lithium peroxide (space group #189) / PBEsol+D3 / unit-cell volume (12 atoms) 95.11 Å³
Fe3Co4Pt3 (space group #156) / DFT (PBEsol) / unit-cell volume (10 atoms) 124.5 Å³ / volume per atom 12.45 Å³
2H-niobium disulfide / rVV10 / unit-cell volume (6 atoms) 121.1 Å³
GeTaS4 (space group #156) / r²SCAN+rVV10 / unit-cell volume 118.4 Å³ / number of formula units Z 1 / volume per atom 19.73 Å³
KRb3Li4Te4 (space group #25) / HSE06 hybrid DFT / unit-cell volume 382.4 Å³ / number of formula units Z 1
CaLaMnMoO6 (space group Pc) / r²SCAN+U / unit-cell volume 252.2 Å³ / number of formula units Z 2 / volume per atom 12.61 Å³
Sc3SiS2 (space group #71) / DFT (PBEsol) / unit-cell volume 215.5 Å³ / number of atoms in the cell 12
Li5Pb6 (space group #71) / DFT (PBE) / unit-cell volume 527.1 Å³ / number of atoms in the cell 22
IrAl2 (space group Immm) / r2SCAN meta-GGA / unit-cell volume (6 atoms) 84.09 Å³ / volume per atom 14.01 Å³
LuBi3O4Br4 (space group #107) / HSE06+D3(BJ) / unit-cell volume (24 atoms) 471.6 Å³
Pd4CuSn (space group #12) / PET-MAD-S 1.6 (machine-learned potential) / unit-cell volume (12 atoms) 183.9 Å³
Ti12Cd2TlSn (space group #187) / r2SCAN meta-GGA / unit-cell volume (Z = 1) 285.9 Å³
Sn3P4 (space group #176) / PET-OMat-S (machine-learned potential) / unit-cell volume (14 atoms) 420.0 Å³ / volume per atom 30.00 Å³
Ta2CSe2 (space group #166) / vdW-DF3-opt2 / unit-cell volume (hexagonal axes) 260.2 Å³ / number of formula units Z 3 / volume per atom 17.34 Å³
Li2CdAl2Te5 (space group P1) / HSEsol / unit-cell volume 300.8 Å³ / number of atoms in the cell 10
HfAuZn2 (space group F-43m) / HSE12 / unit-cell volume 270.5 Å³ / number of formula units Z 4 / volume per atom 16.91 Å³
AgAuSn2 (space group #123) / DFT (PBEsol) / unit-cell volume (4 atoms) 84.11 Å³
2-MnP4 (space group P-1) / vdW-DF3-opt2 / unit-cell volume 145.1 Å³ / number of formula units Z 2
Ta5WN6 (space group #8) / PET-OMAD-S (machine-learned potential) / unit-cell volume (24 atoms) 267.1 Å³
Al2AsBi (space group R3m) / PET-OMat-S (machine-learned potential) / unit-cell volume (hexagonal axes) 339.2 Å³ / number of formula units Z 3
Cd2Hg2ZnSe5 (space group #8) / DFT (PBEsol) / unit-cell volume 542.4 Å³ / number of formula units Z 2
VS3 (space group #58) / r2SCAN meta-GGA / unit-cell volume 302.2 Å³ / number of atoms in the cell 16
Y2Ni (space group P3m1) / r2SCAN meta-GGA / unit-cell volume 517.0 Å³ / number of formula units Z 7
Nb6MoZn (space group #139) / HSE06 hybrid DFT / unit-cell volume (16 atoms) 274.3 Å³ / volume per atom 17.14 Å³